{"compound": "CdSnAl4O8", "space_group": "#216", "method": "PBE", "unit-cell volume (Z = 4) [Å³]": 633.5, "volume per atom [Å³]": 11.31}